{"formula": "Ba3Pt2", "sg": "P4/mbm", "xc": "DFT-r2SCAN", "total spin moment [μB per formula unit]": 0.00}
{"formula": "Ti2MgO4 spinel", "sg": "Fd-3m", "xc": "DFT-PBE", "remark": "doubtful; other calculations of this phase find no net moment", "total spin moment [μB per formula unit]": 0.69}
{"formula": "RePCl", "sg": "P21/c", "xc": "DFT-r2SCAN", "total spin moment [μB per formula unit]": 0.00}
{"formula": "Ta5W3PdS", "sg": "P4/nmm", "xc": "DFT-PBE", "total spin moment [μB per formula unit]": 0.00}
{"formula": "LiNa3K4Si8", "sg": "P21/c", "xc": "DFT-r2SCAN", "total spin moment [μB per formula unit]": 0.00}
{"formula": "NiPd2Cr", "sg": "I-4m2", "xc": "TASK", "remark": "another spin order may be lower", "total spin moment [μB per formula unit]": 0.78}
{"formula": "magnesium iodide", "sg": "Pa-3", "xc": "r2SCAN+rVV10", "total spin moment [μB per formula unit]": 0.00}
{"formula": "AlZnON", "sg": "I41md", "xc": "r2SCANh", "total spin moment [μB per formula unit]": 0.00}
{"formula": "InEr2La", "sg": "P4/mmm", "xc": "LDA (VWN)", "remark": "another spin order may be lower", "total spin moment [μB per formula unit]": 4.81}
{"formula": "Ca4LiB3N6", "sg": "Im-3m", "xc": "r2SCAN+rVV10", "total spin moment [μB per formula unit]": 0.00}
{"formula": "BiLa3O6", "sg": "R-3", "xc": "DFT-r2SCAN", "total spin moment [μB per formula unit]": 0.00}
{"formula": "TiSc2O5", "sg": "Cmc21", "xc": "DFT-r2SCAN", "total spin moment [μB per formula unit]": 0.00}
{"formula": "MnNb2Se6", "sg": "C2/m", "xc": "r2SCAN+rVV10", "remark": "not the ground state", "total spin moment [μB per formula unit]": 2.95}
{"formula": "CuNaGe2Te3", "sg": "P63mc", "xc": "HSEsol", "total spin moment [μB per formula unit]": 0.00}
{"formula": "hexagonal InNi2", "xc": "DFT-r2SCAN", "total spin moment [μB per formula unit]": 0.00}
{"formula": "Y2Zr3C2N3", "sg": "I4/mmm", "xc": "DFT-r2SCAN", "total spin moment [μB per formula unit]": 0.00}
{"formula": "CoCsF4", "sg": "P4/mmm", "xc": "r2SCAN+rVV10", "total spin moment [μB per formula unit]": 0.00}
{"formula": "FeTi2N", "sg": "P4/nmm", "xc": "DFT-r2SCAN", "total spin moment [μB per formula unit]": 0.57}
{"formula": "alpha-titanium trichloride", "xc": "DFT-HSE06", "total spin moment [μB per formula unit]": 1.0}
{"formula": "AgAsSe2", "sg": "P2/c", "xc": "DFT-r2SCAN", "total spin moment [μB per formula unit]": 0.00}
{"formula": "tellurium tetraiodide", "sg": "C2/c", "xc": "r2SCAN+rVV10", "total spin moment [μB per formula unit]": 0.00}
{"formula": "NiPrB2", "sg": "Amm2", "xc": "PBEsol+SOC", "total spin moment [μB per formula unit]": 0.01}
{"formula": "UO3", "sg": "P-1", "xc": "r2SCAN+D4", "total spin moment [μB per formula unit]": 0.00}
{"formula": "Co3CrTe4", "sg": "P-43m", "xc": "MGGAC", "remark": "another spin order may be lower", "total spin moment [μB per formula unit]": 7.01}
{"formula": "Rh11Gd5", "sg": "P3m1", "xc": "DFT-r2SCAN", "remark": "the magnetic order is undecided", "total spin moment [μB per formula unit]": 34.94}
{"formula": "Cu4MnLi4P", "sg": "P4/n", "xc": "DFT-r2SCAN", "total spin moment [μB per formula unit]": 4.19}
{"formula": "Ir2TiBa4O10", "sg": "Cmc21", "xc": "DFT-r2SCAN", "total spin moment [μB per formula unit]": 0.00}
{"formula": "RuAlO4", "sg": "I41md", "xc": "DFT-r2SCAN", "total spin moment [μB per formula unit]": 0.00}
{"formula": "Sn3Se4", "sg": "I-43d", "xc": "DFT-PBE", "total spin moment [μB per formula unit]": 0.00}
{"formula": "BeIr2KB", "sg": "I4mm", "xc": "DFT-r2SCAN", "total spin moment [μB per formula unit]": 0.00}
{"formula": "AuPd72Si23", "sg": "P1", "xc": "DFT-r2SCAN", "total spin moment [μB per formula unit]": 0.00}
{"formula": "In2Zn3O4", "sg": "R3m", "xc": "DFT-r2SCAN", "total spin moment [μB per formula unit]": 0.00}